First-principles data

| compound | symmetry | case | functional | specific surface energy [J/m^2] |
|---|---|---|---|---|
| CrB-type NbB | Cmcm | (111) surface | r2SCAN | 3.1 |
| RbSb2Se4 | P-1 | (011) surface | r2SCAN+rVV10 | 0.2 |